With r2SCAN+rVV10, we obtain for KAgBi2O4 in C2 a magnetic moment of 0.00 μB per formula unit.

Calculations on vacancy-ordered double perovskite cesium hafnium iodide with r2SCAN+rVV10 yield a magnetic moment of 0.00 μB per formula unit.

Calculations on Ru2Nb3O10 in P42/mnm with SCAN (remark: the magnetic order is undecided) yield a magnetic moment of 1.00 μB per formula unit.

With r2SCAN, we obtain for Sc4ZnGeC2 in P-6m2, hexagonal a magnetic moment of 1.13 μB per formula unit.

With r2SCAN, we obtain for CuMnInTe3 in Cc, monoclinic a magnetic moment of 0.00 μB per formula unit.

With r2SCAN, we obtain for Cu2FeInF7 in Imma, orthorhombic a magnetic moment of 0.00 μB per formula unit.

Calculations on Al8Si15As9 in P-4m2, tetragonal with r2SCAN yield a magnetic moment of 0.00 μB per formula unit.

With r2SCAN+rVV10, we obtain for PmScSiO5 in P-1, triclinic (remark: 4f moments left out) a magnetic moment of 0.00 μB per formula unit.

Calculations on BaZn2O3 in Immm, orthorhombic with r2SCAN yield a magnetic moment of 0.00 μB per formula unit.

Calculations on La2S3 in Pnma with PBE yield a magnetic moment of 0.00 μB per formula unit.

Calculations on HfPd in Cmcm, orthorhombic with r2SCAN yield a magnetic moment of 0.00 μB per formula unit.

Calculations on MnGa2S4 (manganese thiogallate) in I-4, tetragonal with r2SCAN yield a magnetic moment of 0.00 μB per formula unit.

With r2SCAN, we obtain for PbMoF6 in I4/m, tetragonal (remark: another spin order may be lower) a magnetic moment of 2.0 μB per formula unit.

With r2SCAN, we obtain for SiHS in R-3 a magnetic moment of 0.00 μB per formula unit.

Calculations on SrSc2Hf4S12 in P-31m, trigonal with r2SCAN+rVV10 yield a magnetic moment of 0.00 μB per formula unit.

With r2SCAN, we obtain for B2TeSe in R3m, rhombohedral a magnetic moment of 0.00 μB per formula unit.

Calculations on Ti14Sn4TaMoO40 in P-1, triclinic with r2SCAN yield a magnetic moment of 0.00 μB per formula unit.

With LDA (VWN), we obtain for Pb2ZrRuO6 in C2/m, monoclinic (remark: another spin order may be lower) a magnetic moment of 1.98 μB per formula unit.

Calculations on FeCo2Sn4 in I4/mmm, tetragonal with BEEF-vdW (remark: another spin order may be lower) yield a magnetic moment of 2.17 μB per formula unit.

Calculations on Sc2Hf3MoN6 in C2/m with r2SCAN yield a magnetic moment of 0.00 μB per formula unit.

Calculations on La6Co13Sn in I4/mcm, tetragonal with r2SCAN yield a magnetic moment of 20.83 μB per formula unit.

Calculations on La4UN5 in I4 with r2SCAN yield a magnetic moment of 0.00 μB per formula unit.

With optB86b-vdW, we obtain for Sc2Mn2NiRh3 in Fmmm, orthorhombic (remark: another spin order may be lower) a magnetic moment of 8.92 μB per formula unit.

Calculations on Ti2Ge2SbS in P4/nmm, tetragonal with r2SCAN yield a magnetic moment of 0.00 μB per formula unit.